r2SCAN predicts that Er5Mg24 (space group I-43m) has a permittivity at 633 nm (ε1) of -19 and a permittivity at 633 nm (ε2) of 17.
r2SCAN+rVV10 gives a Si substitutional on Sb (SiSb) (site 4 of 5) in In1 Sb5 Te9 (space group P3m1) (x_Si = 20%) a lattice constant a of 4.200 Å, a lattice constant c of 30.58 Å, a mean distance from the doped site to its 6 nearest neighbours of 2.874 Å and a change in volume per atom of -4.240 %.
r2SCAN gives Y2PdGe3 (space group Fmmm) a volume of 20.6 Å³ per atom.
vdW-DF predicts that Na2ScRuO6 (space group P4/mmm) (P4/mmm order with 67% unlike pairs) (remark: doubtful: it includes the strain energy of another functional's geometry) has an energy relative to the Fm-3m order of 54.66 meV/atom.
r2SCAN predicts that La1 Ru2 Y2 (space group P4/mbm) has a states at the Fermi level of 0.46 per eV per atom.
an independent-particle absorption spectrum (r2SCAN, shifted to HSE06's gap) gives As2 Si7 Zn1 (space group I-4m2) a calculated height of the onset of absorption above the band gap of 0.83 eV, a birefringence at 589 nm of 0.113 and a refractive index at 589 nm of 3.71.
r2SCAN predicts that a C substitutional on As paired with H at an interstitial site (C<sub>As</sub>–H<sub>i</sub>) in CuAu-I ordered InGaAs<sub>2</sub> (ordered alloy) has a binding energy (positive if they attract) (C_As(-1) + H_i(+1) → C_As–H_i(0)) of 1.41 eV.
r2SCAN predicts that the (110) surface of TaPd2Cu (space group P4/mmm) (10.0 Å film) has a work function of 4.48 eV.